Simulation summary

Q: What does r²SCAN give for the (101̄1) face of DyOs₂ (space group #194) (terminated by DyOs over Dy)?
A: The work function is 3.0 eV.

Task: estimate the r²SCAN result for the (001) face of MgGaN (space group #129) (terminated by Ga over N).
Answer: work function 5.2 eV

Q: What does HSEsol give for the (101̄0) face of BaCu₂Al (space group #166) (6.2 Å film)?
A: The work function is 3.0 eV.

Q: What does r²SCAN give for the (01-11) surface of Mg2Rh3Bi (space group P-3m1)?
A: The work function is 4.1 eV.

Q: What does r²SCAN give for the (103) surface of U2SbN2 (space group I4/mmm) (ending in N over U2Sb)?
A: The work function is 3.9 eV.

Q: What does r²SCAN give for the (311) face of Mg₇In₅ (space group #12)?
A: The work function is 3.9 eV.

Task: estimate the r²SCAN result for the (101̄0) face of TaZn₂ (space group #194) (terminated by 2 Zn over Ta₂Zn).
Answer: work function 4.5 eV

Q: What does r²SCAN give for the (100) face of CsCl-type ZrPd (terminated by Zr over Pd)?
A: The work function is 4.1 eV.